Simulation summary

crystal, space group, functional, result
La2AlGe3, Imm2, r²SCAN, "unscreened intraband plasma energy 3.63 eV; minimum principal-axis bare plasma energy ħω_p,min 3.07 eV; lowest plasmon energy ħω_pl 13.92 eV; −ε_1/ε_2 at 633 nm 0.09; total solar absorptance of an opaque surface 44 %; VLT (10 nm film) 32 %"
orthorhombic V2MoCr3, "Cmmm, orthorhombic", r²SCAN, "unscreened intraband plasma energy 5.71 eV; minimum principal-axis bare plasma energy ħω_p,min 5.20 eV; lowest plasmon energy ħω_pl 10.68 eV; total solar absorptance of an opaque surface 41 %; VLT (10 nm film) 12 %; hyperbolic window width 0.00 eV"
tetragonal LiNi4Al3, "P4/mmm, tetragonal", r²SCAN, unscreened intraband plasma energy 6.14 eV; lowest plasmon energy ħω_pl 16.65 eV; −ε_1/ε_2 at 633 nm 0.47; total solar absorptance of an opaque surface 37 %; VLT (10 nm film) 40 %; hyperbolic window width 0.00 eV
orthorhombic LaYAg4, "Cmmm, orthorhombic", r²SCAN, "unscreened intraband plasma energy 3.86 eV; minimum principal-axis bare plasma energy ħω_p,min 3.60 eV; lowest plasmon energy ħω_pl 10.28 eV; −ε_1/ε_2 at 633 nm 0.03; total solar absorptance of an opaque surface 45 %; VLT (10 nm film) 26 %"
cubic CaScZnGa, "F-43m, cubic", r²SCAN, unscreened intraband plasma energy 4.15 eV; lowest plasmon energy ħω_pl 12.98 eV; total solar absorptance of an opaque surface 42 %; VLT (10 nm film) 25 %; mean imaginary part of the interband dielectric function from 800 to 2500 nm 33
tetragonal YTi2Ir3, "P4/mmm, tetragonal", r²SCAN, "unscreened intraband plasma energy 2.52 eV; minimum principal-axis bare plasma energy ħω_p,min 1.92 eV; lowest plasmon energy ħω_pl 12.82 eV; total solar absorptance of an opaque surface 44 %; VLT (10 nm film) 17 %; hyperbolic window width 0.00 eV"
monoclinic Ba4SrBi3O12, "C2/m, monoclinic", r²SCAN, "unscreened intraband plasma energy 1.83 eV; minimum principal-axis bare plasma energy ħω_p,min 0.11 eV; lowest plasmon energy ħω_pl 1.01 eV; interband absorption onset energy 1.86 eV; above-plasmon transparency window width 0.86 eV; total solar absorptance of an opaque surface 79 %"
orthorhombic Zr4RuPd, "Cmmm, orthorhombic", r²SCAN, "unscreened intraband plasma energy 3.74 eV; minimum principal-axis bare plasma energy ħω_p,min 3.08 eV; lowest plasmon energy ħω_pl 13.08 eV; −ε_1/ε_2 at 633 nm 0.06; total solar absorptance of an opaque surface 39 %; VLT (10 nm film) 18 %"
tetragonal La2Rh4GeSi3, "P-4m2, tetragonal", r²SCAN, "unscreened intraband plasma energy 4.10 eV; minimum principal-axis bare plasma energy ħω_p,min 2.02 eV; lowest plasmon energy ħω_pl 15.99 eV; −ε_1/ε_2 at 633 nm 0.26; total solar absorptance of an opaque surface 42 %; VLT (10 nm film) 37 %"
hexagonal EuPd2Cu3, "P6/mmm, hexagonal", r²SCAN, "unscreened intraband plasma energy 4.55 eV; minimum principal-axis bare plasma energy ħω_p,min 4.43 eV; −ε_1/ε_2 at 633 nm 0.41; total solar absorptance of an opaque surface 38 %; VLT (10 nm film) 32 %; hyperbolic window width 0.00 eV"
monoclinic Sc2IrGe3, "Cm, monoclinic", r²SCAN, "unscreened intraband plasma energy 3.28 eV; minimum principal-axis bare plasma energy ħω_p,min 2.86 eV; lowest plasmon energy ħω_pl 17.42 eV; total solar absorptance of an opaque surface 42 %; VLT (10 nm film) 20 %; hyperbolic window width 0.00 eV"
Hf3Al4C6, R-3m, r²SCAN, "unscreened intraband plasma energy 2.70 eV; minimum principal-axis bare plasma energy ħω_p,min 0.85 eV; lowest plasmon energy ħω_pl 20.74 eV; total solar absorptance of an opaque surface 63 %; VLT (10 nm film) 56 %; hyperbolic window width 0.18 eV"
tetragonal LaRuZnGa2, "P4/mmm, tetragonal", r²SCAN, "unscreened intraband plasma energy 3.42 eV; minimum principal-axis bare plasma energy ħω_p,min 3.24 eV; lowest plasmon energy ħω_pl 13.00 eV; total solar absorptance of an opaque surface 56 %; VLT (10 nm film) 29 %; hyperbolic window width 0.00 eV"
tetragonal LaCuSb2, "P4/nmm, tetragonal", r2SCAN+rVV10, "unscreened intraband plasma energy 4.68 eV; minimum principal-axis bare plasma energy ħω_p,min 1.46 eV; lowest plasmon energy ħω_pl 14.49 eV; total solar absorptance of an opaque surface 48 %; VLT (10 nm film) 27 %; hyperbolic window width 0.42 eV"
tetragonal Zr5Fe4Rh, "P4/mmm, tetragonal", r²SCAN, "unscreened intraband plasma energy 4.25 eV; minimum principal-axis bare plasma energy ħω_p,min 2.64 eV; lowest plasmon energy ħω_pl 15.72 eV; total solar absorptance of an opaque surface 43 %; VLT (10 nm film) 25 %; hyperbolic window width 0.00 eV"
orthorhombic Mg6InSn2, "Immm, orthorhombic", r²SCAN, "unscreened intraband plasma energy 7.80 eV; minimum principal-axis bare plasma energy ħω_p,min 6.58 eV; lowest plasmon energy ħω_pl 12.02 eV; −ε_1/ε_2 at 633 nm 0.59; total solar absorptance of an opaque surface 19 %; VLT (10 nm film) 12 %"
Mn3Pd4Sn, I4/mmm, r²SCAN, "unscreened intraband plasma energy 3.52 eV; minimum principal-axis bare plasma energy ħω_p,min 3.12 eV; −ε_1/ε_2 at 633 nm 0.06; total solar absorptance of an opaque surface 41 %; VLT (10 nm film) 21 %; hyperbolic window width 0.00 eV"
tetragonal YHfRu2, "P4/mmm, tetragonal", r²SCAN, "unscreened intraband plasma energy 6.00 eV; minimum principal-axis bare plasma energy ħω_p,min 5.86 eV; lowest plasmon energy ħω_pl 12.35 eV; total solar absorptance of an opaque surface 45 %; VLT (10 nm film) 28 %; hyperbolic window width 0.00 eV"
orthorhombic BaSr2Ga2Si2, "Immm, orthorhombic", r²SCAN, "unscreened intraband plasma energy 2.35 eV; minimum principal-axis bare plasma energy ħω_p,min 0.88 eV; lowest plasmon energy ħω_pl 0.72 eV; interband absorption onset energy 0.63 eV; above-plasmon transparency window width 0.00 eV; total solar absorptance of an opaque surface 60 %"
trigonal Hf2Mn, "P-3m1, trigonal", r²SCAN, "unscreened intraband plasma energy 1.72 eV; minimum principal-axis bare plasma energy ħω_p,min 1.54 eV; lowest plasmon energy ħω_pl 17.04 eV; −ε_1/ε_2 at 633 nm 0.21; total solar absorptance of an opaque surface 40 %; VLT (10 nm film) 24 %"
SrMg5In2, Immm, r²SCAN, "unscreened intraband plasma energy 4.47 eV; minimum principal-axis bare plasma energy ħω_p,min 4.33 eV; lowest plasmon energy ħω_pl 10.70 eV; −ε_1/ε_2 at 633 nm 0.37; total solar absorptance of an opaque surface 35 %; VLT (10 nm film) 17 %"
monoclinic Sc6PTe3S2, "C2/m, monoclinic", r²SCAN, "unscreened intraband plasma energy 2.78 eV; minimum principal-axis bare plasma energy ħω_p,min 1.51 eV; lowest plasmon energy ħω_pl 17.77 eV; total solar absorptance of an opaque surface 56 %; VLT (10 nm film) 44 %; hyperbolic window width 0.53 eV"
orthorhombic BaIn3, "Cmcm, orthorhombic", r²SCAN, "unscreened intraband plasma energy 3.62 eV; minimum principal-axis bare plasma energy ħω_p,min 3.06 eV; lowest plasmon energy ħω_pl 10.03 eV; −ε_1/ε_2 at 633 nm 0.10; total solar absorptance of an opaque surface 35 %; VLT (10 nm film) 15 %"
La3Fe2Si2N3, I4/mmm, r²SCAN, "unscreened intraband plasma energy 2.60 eV; minimum principal-axis bare plasma energy ħω_p,min 1.49 eV; lowest plasmon energy ħω_pl 13.45 eV; total solar absorptance of an opaque surface 63 %; VLT (10 nm film) 43 %; hyperbolic window width 0.00 eV"